{"compound": "HgCd2S2Se", "space_group": "R3m", "method": "DFT-LDA", "formation energy per atom [eV per atom]": -0.50}
{"compound": "Gd₃As₂Te", "space_group": "C2/m", "method": "DFT (r2SCAN)", "formation energy per atom [eV per atom]": -1.74}
{"compound": "Sc₄SiTe₂Se", "space_group": "P2/m", "method": "DFT (r2SCAN)", "formation energy per atom [eV per atom]": -1.37}
{"compound": "AlGa₃P₂As₂", "space_group": "P1̄", "method": "DFT (r2SCAN)", "formation energy per atom [eV per atom]": -0.34}
{"compound": "Ti₃PdC", "space_group": "Imma", "method": "DFT (r2SCAN)", "formation energy per atom [eV per atom]": -0.70}
{"compound": "Na₂UF₈", "space_group": "I4/mmm", "method": "DFT (r2SCAN)", "formation energy per atom [eV per atom]": -3.35}
{"compound": "Cs₃La₂DySe₆", "space_group": "C2/m", "method": "r2SCAN+rVV10", "formation energy per atom [eV per atom]": -2.07}
{"compound": "Er2AgAl3", "space_group": "R-3m", "method": "DFT (r2SCAN)", "formation energy per atom [eV per atom]": -0.51}